Calculated properties

## MgHfSi₂O₇ in C2, no. 5
PBE results
unit cell volume: 257.7 Å³
number of atoms in the cell: 22

## ordered Mg₀.₅Zn₀.₅S in P4̄m2, no. 115
optB88-vdW results
volume of the unit cell (4 atoms): 87.85 Å³
volume per atom: 21.96 Å³

## ordered NaTa₀.₅Nb₀.₅O₃ in Amm2, no. 38
revPBE results
unit-cell volume (20 atoms): 353.8 Å³
volume per atom: 17.69 Å³

## CaAg2Ge in P4/nmm
r2SCAN results
cell volume: 181.0 Å³
number of formula units Z: 2

## fergusonite LuNbO₄ in C2/c, no. 15
SevenNet-l3i5+D3(BJ) (machine-learned potential) results
cell volume (Z = 4): 284.9 Å³
volume per atom: 11.87 Å³

## Ga₂Al₅N₇ in C2/m, no. 12
HSE06 results
cell volume V (28 atoms): 238.6 Å³

## B2 MgAu in Pm3̄m, no. 221
r2SCAN results
cell volume V: 35.01 Å³
number of formula units Z: 1

## YTlSe₂ in R3̄m, no. 166
PBEsol results
unit cell volume (hexagonal axes, Z = 3): 333.2 Å³
volume per atom: 27.77 Å³

## AlB3N2As2 in R3m
PBEsol results
unit cell volume (hexagonal axes): 262.8 Å³
number of formula units Z: 3

## Ti₄Ni₃ in P6/mmm, no. 191
PBEsol results
unit cell volume: 93.06 Å³
number of atoms in the cell: 7
volume per atom: 13.29 Å³

## Al₂B₄N₃P₃ in Cm, no. 8
PBE+D3(BJ) results
cell volume V: 305.5 Å³
number of formula units Z: 2

## cubic ZrB
r2SCAN results
unit cell volume: 118.5 Å³
number of formula units Z: 4

## CuYGeS₄ in I4̄, no. 82
r2SCAN results
remark: doubtful: it relaxed to a cell whose proportions differ from the given one's by over 8%
cell volume V (14 atoms): 315.0 Å³

## Ga₄NP₂As in R3m, no. 160
GFN1-xTB (tight binding) results
conventional cell volume (hexagonal axes): 493.8 Å³
number of atoms in the cell: 24
volume per atom: 20.58 Å³

## Pd₃LiAg₂O₆ in P2/m, no. 10
r2SCAN results
cell volume: 151.4 Å³
number of atoms in the cell: 12

## KGdZn₆V₁₆O₄₈ in P1, no. 1
r2SCAN results
volume of the conventional unit cell (Z = 1): 904.3 Å³

## Mg₂Ag₅Ga₃ in I4/m, no. 87
r2SCAN results
unit-cell volume: 683.2 Å³
number of formula units Z: 4

## La(SeH)2Cl in P21/m
r2SCAN results
cell volume: 259.4 Å³
number of formula units Z: 2

## PbHfO₃ in Ima2, no. 46
PBEsol results
conventional cell volume: 298.3 Å³
number of atoms in the cell: 20

## Na₃PbSe in R3̄m, no. 166
r²SCAN+rVV10 results
unit-cell volume (hexagonal axes, 30 atoms): 834.9 Å³

## hexagonal K₃Sb
PBE+D3 results
volume of the conventional unit cell: 348.3 Å³
number of formula units Z: 2
volume per atom: 43.54 Å³

## W₂TeO₉ in Cm, no. 8
PBE results
conventional cell volume: 728.3 Å³
number of atoms in the cell: 48
volume per atom: 15.17 Å³

## AcAgHg2F8 in I-4m2
r2SCAN results
conventional cell volume (24 atoms): 372.0 Å³

## CaSnBi₂O₈ in Cmmm, no. 65
r2SCAN results
cell volume: 327.8 Å³
number of atoms in the cell: 24
volume per atom: 13.66 Å³